a (10-11)-oriented Ba2Pb(AsO4)2 surface [R-3m] was studied in DFT (PBEsol), where its specific surface energy equals 0.40 J/m2.
Sr4CaGe3 [I4/mcm] was studied in r2SCAN meta-GGA, where its average volume per atom equals 31.9 A^3/atom.
Within r2SCAN+rVV10, Na3PaV2Te6 [C2/m] is found to have a magnetization M of 0.50 μB/atom.
Within r2SCAN+rVV10, C22H22Cl2CuN2O8S2 [P-1] is found to have an energy above the convex hull of 495 meV atom⁻¹, an atomization energy per atom of 4.59 eV/atom and a density ρ of 1.79 g/cc.